the study of adsorption in HSE06+D4 (starting from r2SCAN's structures) run on La2MgRu2 [C2/c], (11-1) surface finished: HSE06+D4 adsorption energy of hydrogen = -1.27 eV
r2SCAN+rVV10 run on monolayer ZrSe2 on Ti(0001) (remark: the sheet didn't stay whole) finished: ideal work of separation (unrelaxed) = 2.91 J m⁻², vertical separation dz at the interface = 1.95 Å, work function Φ of the contact = 4.68 eV, change in vacuum level upon adsorption of the 2D material = 0.268 eV
r²SCAN run on tetragonal ordered Zr1.5Ti0.5Pd [P4mm, No. 99] finished: dNN(Ti–Pd) = 2.75 Å, dNN(Zr–Pd) = 2.89 Å
HSE06 run on rhombohedral Cl3CrHg [R-3, No. 148] finished: calculated direct band gap = 0.31 eV
r²SCAN run on TaCuSi2 [P4/nmm] finished: lightness (L*) = 79, redness (a*) = 0.00, b* coordinate in CIELAB colour space = 2, CIELAB chroma C* = 2
r²SCAN run on tetragonal Ba2O6Sc2Sr [I4/mmm, No. 139] finished: electron DOS effective mass = 2.4 m_e, effective DOS Nc (T = 300 K) = 9.6e+19 per cm³, energy separation to the next conduction band = 1.38 eV, valence-band hole effective mass = 1.4 m_e, valence-band density-of-states effective mass = 2.4 m_e, 300 K effective density of valence-band states NV = 9.5e+19 per cm³
r2SCAN+rVV10 run on orthorhombic Ag2P2S11Ti2 (001) surface [Pnma, No. 62], top layer 3 S, then 2 Ti finished: vertical relaxation of surface sulfur (negative towards the centre of the slab) = 0.00 Å
r2SCAN+SOC run on hexagonal Co7V [P-6m2, No. 187] finished: vanadium orbital moment m_orb for S ∥ c = -0.022 μ_B, vanadium orbital moment m_orb for S ∥ a = -0.022 μ_B
PBEsol run on tetragonal perovskite O3PbTi finished: E_f = -2.38 eV/atom [measured: formation enthalpy = -1195 kJ/mol (298 K)]
r²SCAN run on rhombohedral B6Ba6O18SrZr [R-3, No. 148] finished: gravimetric heat capacity at constant volume (298 K) = 0.410 kJ/(kg K)
r²SCAN run on rhombohedral CsH3Mg (10-11) surface [R-3m, No. 166], top layer CsH, then Cs, from the bulk band edges finished: surface electron affinity = 0.17 eV
r²SCAN run on orthorhombic Au3Ga2Pt [Cmc2_1, No. 36] finished: bare plasma frequency ωpl = 5.01 eV, √⟨v_F²⟩ = 7.84 ×10⁵ m/s, λ × ρ0 = 16.3 ×10⁻¹⁶ Ω m², ħω_p,min = 4.62 eV, ωp,max = 5.38 eV, ρλ along the most favorable axis = 14.6 ×10⁻¹⁶ Ω m²